Task: estimate the r2SCAN+U result for Ni3TeO8 in P2.
Answer: centroid of the Ni-projected phonon DOS 281 cm^-1, centroid of the Te-projected phonon DOS 241 cm^-1 and centroid of the O-projected phonon DOS 454 cm^-1

Q: What does r2SCAN give for Mg2MnAl3S8 in R-3m?
A: The centroid of the Mg-projected phonon DOS is 268 cm^-1, the centroid of the Mn-projected phonon DOS is 192 cm^-1, the centroid of the Al-projected phonon DOS is 268 cm^-1 and the centroid of the S-projected phonon DOS is 250 cm^-1.

Task: estimate the r2SCAN+rVV10 result for C13H9CoNO5 in C2/c.
Answer: centroid of the N-projected phonon DOS 854 cm^-1, centroid of the H-projected phonon DOS 1656 cm^-1, centroid of the Co-projected phonon DOS 214 cm^-1, centroid of the C-projected phonon DOS 870 cm^-1 and centroid of the O-projected phonon DOS 505 cm^-1

Q: What does r2SCAN give for Ba5Ru2O9Br2 in P63/mmc?
A: The centroid of the Ba-projected phonon DOS is 99 cm^-1, the centroid of the Ru-projected phonon DOS is 259 cm^-1, the centroid of the O-projected phonon DOS is 377 cm^-1 and the centroid of the Br-projected phonon DOS is 76 cm^-1.

Task: estimate the r2SCAN+rVV10 result for Gd2TeS2 in P-3m1.
Answer: centroid of the Gd-projected phonon DOS 101 cm^-1, centroid of the Te-projected phonon DOS 92 cm^-1 and centroid of the S-projected phonon DOS 244 cm^-1

Q: What does r2SCAN+rVV10 give for RbAgTe (rubidium silver telluride) in P63/mmc?
A: The centroid of the Rb-projected phonon DOS is 74 cm^-1, the centroid of the Ag-projected phonon DOS is 82 cm^-1 and the centroid of the Te-projected phonon DOS is 94 cm^-1.

Q: What does r2SCAN give for the Ca-Ga compound CaGa in Cmcm?
A: The centroid of the Ca-projected phonon DOS is 152 cm^-1 and the centroid of the Ga-projected phonon DOS is 118 cm^-1.

Task: estimate the r2SCAN+rVV10 result for NbSeI in R3m.
Answer: centroid of the Nb-projected phonon DOS 190 cm^-1, centroid of the Se-projected phonon DOS 171 cm^-1 and centroid of the I-projected phonon DOS 102 cm^-1